DFT results

## Sn4Co2PdNi [No. 38]
PBEsol+DMFT results
Sommerfeld coefficient γ: 16.840 mJ/(mol K²)